{"compound": "cubic diamond (C)", "method": "mBEEF", "energy relative to the C2/m phase [meV atom⁻¹]": -218.4}